[DFT-r2SCAN] Ag5Au2Bi in Immm: CIE 1976 lightness = 89, CIE 1976 a* coordinate = -1, color parameter b* = 4, CIELAB chroma C* = 4
[DFT-r2SCAN] NiCuAl2 in Fm-3m: ⟨q_Bader⟩(Ni) = -2.02 e, ⟨q_Bader⟩(Cu) = -1.40 e, ⟨q_Bader⟩(Al) = 1.71 e
[DFT-r2SCAN] SrMgCu2Zn in Imm2: V_zz at the Sr nucleus = 1.74 ×10²¹ V/m², EFG asymmetry parameter η at the Sr site = 0.43, Sr NQCC (absolute value) = 12.9 MHz, highest zero-field quadrupole resonance frequency of the Sr nuclei = 2.11 MHz, V_zz at the Mg nucleus = -0.29 ×10²¹ V/m², EFG asymmetry parameter η at the Mg site = 0.17
[DFT-r2SCAN] Ni12Sn3Sb in P4/mmm: V_zz at the Sb nucleus = 0.37 ×10²¹ V/m², EFG asymmetry parameter η at the Sb site = 0.00, Sb NQCC (absolute value) = 4.92 MHz, highest zero-field quadrupole resonance frequency of the Sb nuclei = 1.48 MHz